Computed values

When LuHS (P6<sub>3</sub>/mmc) is calculated with r2SCAN+D4, averaged at 300 K, the direction-averaged hole mass is 0.25 m_e.

We ran r2SCAN, averaged at 300 K on NaPSe2 (Pm) and found that its direction-averaged hole mass is 0.39 m_e.